Sc$_{2}$Ti$_{3}$N$_{4}$ (#164) by DFT-PBEsol => volume 11.0 Å³ per atom